Computed values

| Formula | Space group | Theory | Result |
|---|---|---|---|
| orthorhombic Y4Pt3Si | Pmn21, orthorhombic | DFT-r2SCAN | mass density 9.03 g/cm³; energy relative to competing phases 22 meV/atom; cohesion energy 5.99 eV/atom; DOS at EF 0.43 per eV per atom |
| monoclinic Li2CoTiO4 | P2/c, monoclinic | r2SCAN+U | largest atomic magnetic moment 2.59 μB; μ_0M_s 0.00 T; lowest energy among non-FM spin configurations, referenced to FM -1 meV per magnetic atom |